Calculated properties

Q: What does DFT-r2SCAN give for LaOs2 (P63/mmc)?
A: The volume of the conventional unit cell is 230.0 Å³ and the number of formula units Z is 4.

Task: estimate the MACE-MPA-0 (machine-learned potential) result for Pb2SO (Pmma, no. 51).
Answer: cell volume 178.4 Å³ and number of atoms in the cell 8

Q: What does DFT-PBEsol give for Cd3Zn3Se5Te (P3m1, no. 156)?
A: The volume of the unit cell is 313.4 Å³ and the number of atoms in the cell is 12.

Task: estimate the DFT-PBE result for Sc2AlGaN4 (Pm, no. 6).
Answer: cell volume 204.8 Å³ and number of atoms in the cell 16

Q: What does DFT-r2SCAN give for Sb2Ga3BP6 (Pmm2, no. 25)?
A: The unit-cell volume (Z = 1) is 250.1 Å³ and the volume per atom is 20.84 Å³.

Q: What does DFT-r2SCAN give for AuInPd2 (P4/mmm, no. 123)?
A: The conventional cell volume is 67.34 Å³ and the number of formula units Z is 1.

Q: What does DFT-r2SCAN give for RbCrTe2O8 (P-3)?
A: The conventional cell volume (12 atoms) is 202.0 Å³ and the volume per atom is 16.83 Å³.

Task: estimate the DFT-PBEsol result for SrSeO3 (strontium selenite) (P2_1/m, no. 11).
Answer: conventional cell volume 151.0 Å³ and number of formula units Z 2

Task: estimate the rev-vdW-DF2 result for HfSSe (Cm, no. 8).
Answer: unit cell volume 563.6 Å³, number of formula units Z 8 and volume per atom 23.48 Å³

Task: estimate the DFT-r2SCAN result for NiZrN2 (I4_1/amd, no. 141).
Answer: volume of the conventional unit cell (16 atoms) 172.6 Å³ and volume per atom 10.79 Å³

Q: What does AM05 give for TaNbTe8 (P422, no. 89)?
A: The volume of the unit cell (10 atoms) is 289.8 Å³.

Task: estimate the DFT-r2SCAN result for ScZrFeSi2 (C2/m, no. 12).
Answer: cell volume 318.8 Å³, number of atoms in the cell 20 and volume per atom 15.94 Å³

Task: estimate the DFT-PBEsol result for PtPbSi (F-43m, no. 216).
Answer: unit-cell volume 249.4 Å³ and number of formula units Z 4

Task: estimate the DFT-r2SCAN result for CaAg2GeS4 (I-42m).
Answer: conventional cell volume 346.4 Å³ and number of atoms in the cell 16

Task: estimate the DFT-r2SCAN result for TlSbO2 (C2/c).
Answer: cell volume (16 atoms) 340.3 Å³

Task: estimate the PET-OMat-S+D3(BJ) (machine-learned potential) result for AlIn2GaAs4 (P-42m, no. 111).
Answer: conventional cell volume 204.6 Å³, number of atoms in the cell 8 and volume per atom 25.57 Å³

Q: What does vdW-DF-cx give for CdHgSSe (P3m1, no. 156)?
A: The conventional cell volume is 106.9 Å³, the number of atoms in the cell is 4 and the volume per atom is 26.72 Å³.

Q: What does DFT-PBEsol give for Ru3Ni2Si5 (R-3m)?
A: The volume of the conventional unit cell (hexagonal axes, 30 atoms) is 359.9 Å³.

Task: estimate the PET-OMAD-S (machine-learned potential) result for CaSnO3 (calcium stannate) (Cmcm, no. 63).
Answer: conventional cell volume 242.9 Å³ and number of formula units Z 4

Q: What does GFN1-xTB (tight binding) give for GaAl3P2As2 (C2, no. 5)?
A: The unit cell volume is 697.6 Å³ and the number of atoms in the cell is 32.

Q: What does r2SCAN+D4 give for 1T-titanium ditelluride?
A: The volume of the conventional unit cell (Z = 1) is 83.04 Å³.

Task: estimate the DFT-r2SCAN result for Hf3Pd3Al2 (P6_3/mcm, no. 193).
Answer: unit cell volume 278.7 Å³, number of atoms in the cell 16 and volume per atom 17.42 Å³

Task: estimate the vdW-DF-C09 result for cubic perovskite SRO (remark: doubtful).
Answer: cell volume V 60.49 Å³, number of atoms in the cell 5 and volume per atom 12.10 Å³

Task: estimate the HSE06+D3 result for sulvanite copper niobium sulfide (P-43m, no. 215).
Answer: volume of the conventional unit cell (Z = 1) 158.6 Å³